First-principles data

r2SCAN meta-GGA gives YMo [P21/c, #14] a volume of the conventional unit cell (Z = 32) of 1510 Å³ and a volume per atom of 23.59 Å³. r2SCAN meta-GGA gives NbFe10Co18Ni4Cu2Ga13 [Pm, #6] a conventional cell volume (48 atoms) of 571.2 Å³. AM05 gives CuTi [Cmcm, #63] a unit cell volume of 109.7 Å³ and a number of formula units Z of 4. r2SCAN meta-GGA gives ZrSeTe [I212121, #24] a cell volume V of 456.2 Å³ and a number of atoms in the cell of 12.